## BaSnS3 (space group C2/m)
HSE results
median energy of optical excitations: 7.127 eV

## BiF3 (space group P63/mmc), at 7.5 GPa
HSE06+BSE results
median energy of optical excitations: 7.362 eV

## NaCdF3 (space group Pm-3m)
LDA results
median energy of optical excitations: 10.29 eV

## K2Na2SSe (space group P4mm)
MS2 results
median energy of optical excitations: 6.278 eV

## C3H3BrO2 (space group Cmc21), 1 GPa
HSE06+BSE results
median energy of optical excitations: 7.769 eV

## TiS2O6 (space group P-3m1), lattice parameters set to ZrS2O6 values
rev-vdW-DF2 results
median energy of optical excitations: 4.155 eV

## BeZn3TeS3 (space group R3m)
GGA-PBEsol results
median energy of optical excitations: 5.687 eV

## HfV2WO10 (space group P4), 5 GPa
r²SCAN results
median energy of optical excitations: 5.769 eV

## Y5AgSe8 (space group I-4), under +3.38% shear between [001] and [100]
GGA-PBEsol results
median energy of optical excitations: 3.973 eV
strain energy: 2.383 meV per atom
stress in shear: 1.001 GPa

## montroydite (HgO) (space group Pnma)
r2SCAN+D3(BJ) results
median energy of optical excitations: 5.706 eV

## BN (space group F-43m)
r²SCAN results
median energy of optical excitations: 13.00 eV

## Cu4Ge2TeSSe4 (space group Cm), 1 + 1 superlattice
HSEsol results
median energy of optical excitations: 3.413 eV

## Zn2Cd2S2SeTe (space group Ama2)
HSE results
median energy of optical excitations: 6.120 eV

## InBiSb2S3Te3 (space group Cm), Cm configuration, 67% heteroatomic pairs
r2SCAN+D3(BJ) results
median energy of optical excitations: 2.315 eV
energy per atom referenced to the Pm atomic arrangement: -3.396 meV per atom

## zinc germanium diphosphide (ZnGeP2) (space group Pmn21)
r²SCAN results
median energy of optical excitations: 3.936 eV
energy per atom referenced to the I-42d atomic arrangement: 68.00 meV per atom

## diantimony trisulfide (Sb2S3) (space group Fddd)
GGA-PBEsol results
median energy of optical excitations: 1.778 eV